According to hybrid DFT (HSE06), a neutral iridium antisite on the tin site (site 2 of 3) in tetragonal Sr2Ir3AgSn4 in P-4m2 (30 atoms/cell) has a density of states within about 0.4 eV of the Fermi level of 0.510 states/eV per atom.

At the optB88-vdW level, cubic NiSn2 in Fm-3m (remark: doubtful) shows a density of states within about 0.4 eV of the Fermi level of 0.452 states/eV per atom.

At the DFT (PBEsol) level, a neutral As-on-Sn antisite in Y10Sn3As3 in P-62m (32-atom cell) shows a density of states within about 0.4 eV of the Fermi level of 0.746 states/eV per atom.

At the DFT (PBEsol) level, rhombohedral PdRuF6 in R-3 shows a density of states within about 0.4 eV of the Fermi level of 0.655 states/eV per atom and a largest spin moment on one atom of 1.075 μB.

According to DFT (r2SCAN), orthorhombic Ca4AgAu3P4 in Imm2 has a density of states within about 0.4 eV of the Fermi level of 0.138 states/eV per atom, a highest zone-centre vibration of the computed cell of 323.7 cm⁻¹ and an energy of mixing from CaAuP and CaAgP in the P63/mmc structure of 2.904 meV/atom.

According to DFT (PBEsol), Ni substituting for Rh in Rh2Pd in I4/mmm (1 in 18) has a density of states within about 0.4 eV of the Fermi level of 1.595 states/eV per atom, a spin polarisation near the Fermi level of -0.01 %, a net spin moment of the cell of 3.504 μB and a largest spin moment on one atom of 0.697 μB.

According to hybrid DFT (HSE06), cubic In4As3P in Pm-3m has a density of states within about 0.4 eV of the Fermi level of 0.390 states/eV per atom and an energy of mixing from InP and InAs in the Fm-3m structure of 9.587 meV/atom.

At the DFT (PBEsol) level, hydrogen on the oxygen site (site 2 of 2) in monoclinic Ag3Cd2BiO6 in C2/m (on 1 of 18 sublattice sites) (remark: doubtful: the average over energy may be far from the value at the Fermi level itself, and can even change the other way) shows a density of states within about 0.4 eV of the Fermi level of 0.151 states/eV per atom.

According to DFT-LDA, orthorhombic Ta3NbAu6 in Amm2 has a density of states within about 0.4 eV of the Fermi level of 0.687 states/eV per atom.

According to SCAN+rVV10, selenium on the sulfur site (site 2 of 8) in trigonal Hf4ZrS8Te2 in P3m1 (on 1 of 24 sublattice sites) has a density of states within about 0.4 eV of the Fermi level of 0.216 states/eV per atom.

According to DFT (r2SCAN), indium on the silicon site in tetragonal YAu2Si2 in I4/mmm (on 1 of 10 sublattice sites) has a density of states within about 0.4 eV of the Fermi level of 0.251 states/eV per atom.

According to DFT (PBEsol), rhombohedral YTa3Al8 in R3m (in the unit cell of YZr3Al8) has a density of states within about 0.4 eV of the Fermi level of 0.512 states/eV per atom.

At the DFT (r2SCAN) level, tin on the aluminum site (5-fold site) in tetragonal La2AuZn4Al3 in P-4m2 (on 1 of 12 sublattice sites) shows a density of states within about 0.4 eV of the Fermi level of 0.426 states/eV per atom.

According to vdW-DF-cx, triclinic LaAg9Zn3 in P-1 has a density of states within about 0.4 eV of the Fermi level of 0.404 states/eV per atom.

According to DFT (r2SCAN), substitutional lutetium in Ag (on 1 of 27 sublattice sites) has a density of states within about 0.4 eV of the Fermi level of 0.304 states/eV per atom.

At the vdW-DF level, monoclinic Sc3ZrO in Cm shows a density of states within about 0.4 eV of the Fermi level of 1.119 states/eV per atom.